{"formula": "MgAu₂Al", "sg": "I4/mmm, no. 139", "xc": "GGA-PBEsol", "remark": "doubtful: it relaxed to a cell whose proportions differ from the given one's by over 8%", "cell volume (Z = 2) [Å³]": 132.5}
{"formula": "SrMnPF", "sg": "P4/nmm, no. 129", "xc": "r2SCAN meta-GGA", "cell volume (Z = 2) [Å³]": 146.2, "volume per atom [Å³]": 18.28}